Computed values

Q: What does HSE06 give for Na4LiPa3Te8 [#166]?
A: The calculated gap of one spin is 2.03 eV.

Task: estimate the HSE06 result for Cs2MnI6 [#225].
Answer: calculated gap of one spin 3.30 eV

Task: estimate the HSE06 result for Cs2CuNi3F12 [R-3m].
Answer: calculated gap of one spin 5.70 eV

Q: What does HSE06 give for Pt2AlCrO8 [Immm]?
A: The calculated gap of one spin is 2.60 eV.

Task: estimate the HSE06 result for CrTi2Te4 [#12].
Answer: calculated gap of one spin 0.85 eV

Q: What does HSE06 give for LaCu3Ti4O12 [#204]?
A: The calculated gap of one spin is 2.94 eV.

Q: What does HSE06 give for Ba3Fe2GaO9 [#164]?
A: The calculated gap of one spin is 2.57 eV.

Q: What does HSE06 give for Pa2SbN2 [#139]?
A: The calculated gap of one spin is 0.44 eV.

Task: estimate the HSE06 result for EuCuP [#194].
Answer: calculated gap of one spin 0.45 eV

Q: What does HSE06 give for Cu3GaF8 [#5]?
A: The calculated gap of one spin is 4.62 eV.

Q: What does HSE06 give for KMnTe2 [#119]?
A: The calculated gap of one spin is 2.72 eV.

Task: estimate the HSE06 result for Sr2FePdO6 [#148].
Answer: calculated gap of one spin 2.19 eV

Task: estimate the HSE06 result for Mn(O2)2 [#10].
Answer: calculated gap of one spin 3.34 eV

Task: estimate the HSE06 result for CsRb4Zn3F12 [Im-3m].
Answer: calculated gap of one spin 7.16 eV

Q: What does HSE06 give for NaPb2MnCl8 [#10]?
A: The calculated gap of one spin is 4.32 eV.

Q: What does HSE06 give for NiCoAsO6 [#163]?
A: The calculated gap of one spin is 3.41 eV.